Calculations on tongbaite (Cr3C2) with PBE0 yield a cell volume (20 atoms) of 183.6 Å³.

Calculations on α-MnSO4 with SevenNet-0 (machine-learned potential) yield a cell volume (24 atoms) of 304.5 Å³.